1. cubic Sr<sub>3</sub>V<sub>5</sub>O<sub>12</sub> (Ia-3d): r²SCAN+U unit-cell volume (Z = 8) 2061 Å³
2. tetragonal Na3PS4 (P-421c): revPBE+D3 unit-cell volume (16 atoms) 316.2 Å³